Calculated properties

Compound; Space group; Functional; Result
Cl2 N1 Na4 P1; P3m1; PET-MAD-S 1.6 (machine-learned potential); "volume of the unit cell 165.6 Å³; number of atoms in the cell 8"
Al2 C2 Nb3 Zr1; P3m1; DFT (LDA); "unit cell volume 117.6 Å³; number of atoms in the cell 8"
Ga1 In3 O6; R3; SevenNet-l3i5 (machine-learned potential); "unit cell volume (hexagonal axes, 30 atoms) 372.0 Å³; volume per atom 12.40 Å³"
In2 Se1 Te1; R3m; DFT (LDA); "volume of the conventional unit cell (hexagonal axes) 364.8 Å³; number of formula units Z 3"
Sb1 Sc1 Se1 Te2; R3m; DFT (LDA); "volume of the unit cell (hexagonal axes) 415.5 Å³; number of formula units Z 3"
Cd1 Hg1 Mg1 Te4 Zn1; Pm; DFT-r2SCAN; "volume of the conventional unit cell 265.3 Å³; number of formula units Z 1"
Ra2CdAs2; Cmc21; r2SCAN+rVV10; "unit-cell volume 692.8 Å³; number of formula units Z 4"
Ba1 Ge1 N2; I-42d; DFT-HSE06; "unit-cell volume 250.2 Å³; number of atoms in the cell 16"